With r2SCAN+rVV10, we obtain for LaY4Te5 (Immm) a reflectance at 450 nm of 10 %, a reflectance at 550 nm of 23 %, a reflectance at 633 nm of 42 % and a reflectance at 650 nm of 45 %. Calculations on Hf0.64Al0.36OxNy glass (N/(N+O) = 0.12) with r2SCAN+rVV10 (remark: a learned potential made the glass) yield a volumetric mass density of 7.758 g/cm3, a Young's modulus of 157.372 GPa, a mean coordination of the cations of 5.653, an avg. bond length of 2.032 angstrom and a per-atom formation energy of -3.289 eV/atom. With HSE06, we obtain for the W6NbTa (010) surface (#44) (4.5 Å film) a WF of 4.70 eV. In experiments on Al5Co2 (P63/mmc), the formation enthalpy is -70 kcal/mol (298 K). Calculations on Al5Co2 (#194) with vdW-DF2 yield a formation energy of -0.46 eV/atom. Calculations on OsGe2 (C2/m) with r2SCAN+SOC (remark: The undoped crystal's own electrons and holes change the coefficient by 10 μV/K or more up to 10²⁰ per cm³ at 300 K, up to 10²⁰ at 600 K and up to 10²¹ at 900 K, and the second set's often at heavier doping and lower temperature too. Those values hang on the overlap, and on giving electrons and holes the same relaxation time. HSE06 gives these bands a gap of 0.22 eV) yield an intrinsic Seebeck coefficient at 300 K with DOS scattering of 33 uV/K, an intrinsic Seebeck coefficient at 600 K with DOS scattering of 30 uV/K and an intrinsic Seebeck coefficient at 900 K with DOS scattering of 42 uV/K. With r²SCAN, we obtain for perovskite lanthanum lutetium oxide an average QTAIM atomic volume of La of 18.7 Å3, an average QTAIM atomic volume of Lu of 11.5 Å3 and an average QTAIM atomic volume of O of 14.3 Å3. Calculations on CuAgAs2Se4 (#42) with r2SCAN+rVV10 yield a bare Drude plasma energy of 2.49 eV, an unscreened plasma energy (minimum over polarisation directions) of 1.20 eV, an energy of the lowest-lying plasmon of 17.76 eV, a plasmonic FOM (−Re ε/Im ε) at 633 nm of 0.51, a solar absorptance at zero transmittance of 38 % and a fraction of daylight transmitted by a 10-nm-thick film of 35 %. Calculations on anatase-type tantalum oxynitride with r²SCAN yield a high-frequency dielectric constant of 6.69, an ionic dielectric constant of 25.2, an index of refraction (n) of 2.59, a birefringence Δn of 0.057, a reflectivity below the band gap of 0.196 and an electronic polarisability of 6.13 Å³ per formula unit. Calculations on LiSeF5 (#9) with r²SCAN yield a number of electrons in occupied 4p states per Se atom of 1.7, a mean energy of the filled selenium 4p states measured from the valence band edge of -5.33 eV, a number of electrons in occupied 2p states per F atom of 5.6 and a mean energy of the filled fluorine 2p states measured from the valence band edge of -2.70 eV. Calculations on TiLi2N2 (#164) (+2.4% uniaxial strain along [1-100]) with r2SCAN+D3(BJ)-ATM yield a frequency of the lowest Γ-point optical mode (negative values denote imaginary frequencies) of 24.70 1/cm, a ⟨ε_∞⟩ of 8.876 and a zero-frequency electronic refractive index (directional average) of 2.979. With M06-SX, we obtain for W2Se3Te (P3m1) (+1.5% biaxial strain in the (0001) plane) a computed band gap of 1.09 eV. With r²SCAN, we obtain for the (10-1) surface of YRuO4 (P21/c) (ending in 2 O over O) an on-site magnetic moment μ of the outermost Ru atoms of 0.24 μ_B. With HSE06, we obtain for a random solid solution of (Sc0.9375Al0.0625)2Te3 (#70) a computed band gap with SOC of 0.38 eV and a computed bandgap bowing coefficient b of -1.12 eV. Experiment gives Th2SbN2 (I4/mmm) a density of 9.17 g/cm³ (U2N2Sb type, X-ray density). Calculations on Th2SbN2 (#139) with r²SCAN yield a modulus of elasticity in shear of 37.3 GPa, a Young's modulus of 96.2 GPa, a Poisson ratio (ν) of 0.29, a ρ_calc of 8.94 g/cm3, a bulk modulus B of 73.5 GPa and a universal elastic anisotropy (A_U) of 1.7. Calculations on Zn2Pt3Sb (#164) with r²SCAN yield a product of resistivity and electron mean free path along the c direction of 13.90 10⁻¹⁶ Ω m². Calculations on WSSe (#187) (+3.6% shear strain between [1-100] and [0001]) with LDA yield a frequency of the lowest Γ-point optical mode (negative values denote imaginary frequencies) of 22.96 1/cm.